Calculated properties

1. HfO4Ti [I41/a], free carriers (electrons): HSE06 + spin-orbit coupling Seebeck coefficient S at T = 600 K and doping concentration 1e+18 cm⁻³ -805 uV/K, Seebeck coefficient S at T = 600 K and doping concentration 1e+19 cm⁻³ -607 uV/K, Seebeck coefficient S at T = 600 K and doping concentration 1e+20 cm⁻³ -408 uV/K, Seebeck coefficient S at T = 600 K and doping concentration 1e+21 cm⁻³ -212 uV/K
2. O6SrTeZr [P-31c], free carriers (electrons): HSE06 + spin-orbit coupling Seebeck coefficient S at T = 600 K and doping concentration 1e+18 cm⁻³ -604 uV/K, Seebeck coefficient S at T = 600 K and doping concentration 1e+19 cm⁻³ -408 uV/K, Seebeck coefficient S at T = 600 K and doping concentration 1e+20 cm⁻³ -222 uV/K, Seebeck coefficient S at T = 600 K and doping concentration 1e+21 cm⁻³ -69 uV/K
3. Bi2Ca2O5 [P21/c], hole transport: HSE06 + spin-orbit coupling Seebeck coefficient S at T = 600 K and doping concentration 1e+18 cm⁻³ 648 uV/K, Seebeck coefficient S at T = 600 K and doping concentration 1e+19 cm⁻³ 450 uV/K, Seebeck coefficient S at T = 600 K and doping concentration 1e+20 cm⁻³ 258 uV/K, Seebeck coefficient S at T = 600 K and doping concentration 1e+21 cm⁻³ 91 uV/K
4. Al2Ru [I4/mmm], free carriers (electrons): HSE06 + spin-orbit coupling Seebeck coefficient S at T = 600 K and doping concentration 1e+18 cm⁻³ 91 uV/K, Seebeck coefficient S at T = 600 K and doping concentration 1e+19 cm⁻³ -473 uV/K, Seebeck coefficient S at T = 600 K and doping concentration 1e+20 cm⁻³ -342 uV/K, Seebeck coefficient S at T = 600 K and doping concentration 1e+21 cm⁻³ -172 uV/K
5. Cu2O2S2Sr2Zn [I4/mmm], free carriers (electrons): r2SCAN + spin-orbit coupling Seebeck coefficient S at T = 600 K and doping concentration 1e+18 cm⁻³ -398 uV/K, Seebeck coefficient S at T = 600 K and doping concentration 1e+19 cm⁻³ -209 uV/K, Seebeck coefficient S at T = 600 K and doping concentration 1e+20 cm⁻³ -70 uV/K
6. PtSiTi [Pnma], free carriers (electrons): HSE06 + spin-orbit coupling Seebeck coefficient S at T = 600 K and doping concentration 1e+18 cm⁻³ 11 uV/K, Seebeck coefficient S at T = 600 K and doping concentration 1e+19 cm⁻³ 10 uV/K, Seebeck coefficient S at T = 600 K and doping concentration 1e+20 cm⁻³ -5 uV/K, Seebeck coefficient S at T = 600 K and doping concentration 1e+21 cm⁻³ -41 uV/K
7. CuNiS3Sb [P212121], hole transport: HSE06 + spin-orbit coupling Seebeck coefficient S at T = 600 K and doping concentration 1e+18 cm⁻³ 683 uV/K, Seebeck coefficient S at T = 600 K and doping concentration 1e+19 cm⁻³ 485 uV/K, Seebeck coefficient S at T = 600 K and doping concentration 1e+20 cm⁻³ 291 uV/K, Seebeck coefficient S at T = 600 K and doping concentration 1e+21 cm⁻³ 126 uV/K
8. AsCdNa [Pnma], free carriers (electrons): r2SCAN + spin-orbit coupling (remark: The undoped crystal's own electrons and holes change the coefficient by 10 μV/K or more up to 10¹⁸ per cm³ at 600 K and up to 10¹⁹ at 900 K, and the second set's often at heavier doping and lower temperature too. Those values hang on the gap, and on giving electrons and holes the same relaxation time. r2SCAN can close a real gap. HSE06 gives these bands a gap of 0.14 eV) Seebeck coefficient S at T = 600 K and doping concentration 1e+18 cm⁻³ -89 uV/K, Seebeck coefficient S at T = 600 K and doping concentration 1e+19 cm⁻³ -77 uV/K
9. Cu3PSe4 [I-42m], hole transport: HSE06 + spin-orbit coupling Seebeck coefficient S at T = 600 K and doping concentration 1e+18 cm⁻³ 624 uV/K, Seebeck coefficient S at T = 600 K and doping concentration 1e+19 cm⁻³ 427 uV/K, Seebeck coefficient S at T = 600 K and doping concentration 1e+20 cm⁻³ 241 uV/K, Seebeck coefficient S at T = 600 K and doping concentration 1e+21 cm⁻³ 107 uV/K
10. YAl3C3 [P63/mmc], holes: r2SCAN + spin-orbit coupling (remark: The undoped crystal's own electrons and holes change the coefficient by 10 μV/K or more up to 10¹⁸ per cm³ at 300 K, up to 10¹⁹ at 600 K and up to 10²⁰ at 900 K, and the second set's often at heavier doping and lower temperature too. Those values, of which some even have their sign reversed, hang on the gap, and on giving electrons and holes the same relaxation time. r2SCAN usually makes a gap too narrow. HSE06 gives these bands a gap of 0.60 eV) Seebeck coefficient S at T = 600 K and doping concentration 1e+18 cm⁻³ -44 uV/K, Seebeck coefficient S at T = 600 K and doping concentration 1e+19 cm⁻³ 158 uV/K, Seebeck coefficient S at T = 600 K and doping concentration 1e+20 cm⁻³ 133 uV/K, Seebeck coefficient S at T = 600 K and doping concentration 1e+21 cm⁻³ 62 uV/K
11. GeN5TaY2 [Cmc21], hole transport: HSE06 + spin-orbit coupling Seebeck coefficient S at T = 600 K and doping concentration 1e+18 cm⁻³ 578 uV/K, Seebeck coefficient S at T = 600 K and doping concentration 1e+19 cm⁻³ 382 uV/K, Seebeck coefficient S at T = 600 K and doping concentration 1e+20 cm⁻³ 201 uV/K, Seebeck coefficient S at T = 600 K and doping concentration 1e+21 cm⁻³ 79 uV/K
12. zircon-type AsO4Sc [I41/amd], hole transport: r2SCAN + spin-orbit coupling Seebeck coefficient S at T = 600 K and doping concentration 1e+18 cm⁻³ 802 uV/K, Seebeck coefficient S at T = 600 K and doping concentration 1e+19 cm⁻³ 604 uV/K, Seebeck coefficient S at T = 600 K and doping concentration 1e+20 cm⁻³ 408 uV/K, Seebeck coefficient S at T = 600 K and doping concentration 1e+21 cm⁻³ 223 uV/K
13. CdCu2S3SiTe [Cm], free carriers (electrons): r2SCAN + spin-orbit coupling Seebeck coefficient S at T = 600 K and doping concentration 1e+18 cm⁻³ -392 uV/K, Seebeck coefficient S at T = 600 K and doping concentration 1e+19 cm⁻³ -207 uV/K, Seebeck coefficient S at T = 600 K and doping concentration 1e+20 cm⁻³ -96 uV/K
14. AlH4Th2 [I4/mcm], hole transport: HSE06 + spin-orbit coupling Seebeck coefficient S at T = 600 K and doping concentration 1e+18 cm⁻³ 7 uV/K, Seebeck coefficient S at T = 600 K and doping concentration 1e+19 cm⁻³ 7 uV/K, Seebeck coefficient S at T = 600 K and doping concentration 1e+20 cm⁻³ 7 uV/K, Seebeck coefficient S at T = 600 K and doping concentration 1e+21 cm⁻³ 7 uV/K
15. Te3Zr [P21/m], hole transport: r2SCAN + spin-orbit coupling (remark: The undoped crystal's own electrons and holes change the coefficient by 10 μV/K or more up to 10²¹ per cm³ at 300 K, up to 10²¹ at 600 K and up to 10²¹ at 900 K, and the second set's often at heavier doping and lower temperature too. Those values, of which some even have their sign reversed, hang on the overlap, and on giving electrons and holes the same relaxation time. r2SCAN can close a real gap. HSE06 gives these bands no gap) Seebeck coefficient S at T = 600 K and doping concentration 1e+18 cm⁻³ -35 uV/K, Seebeck coefficient S at T = 600 K and doping concentration 1e+19 cm⁻³ -36 uV/K, Seebeck coefficient S at T = 600 K and doping concentration 1e+20 cm⁻³ -37 uV/K, Seebeck coefficient S at T = 600 K and doping concentration 1e+21 cm⁻³ -50 uV/K
16. K3O14V5 [P31m], hole transport: r2SCAN + spin-orbit coupling Seebeck coefficient S at T = 600 K and doping concentration 1e+18 cm⁻³ 819 uV/K, Seebeck coefficient S at T = 600 K and doping concentration 1e+19 cm⁻³ 620 uV/K, Seebeck coefficient S at T = 600 K and doping concentration 1e+20 cm⁻³ 422 uV/K, Seebeck coefficient S at T = 600 K and doping concentration 1e+21 cm⁻³ 223 uV/K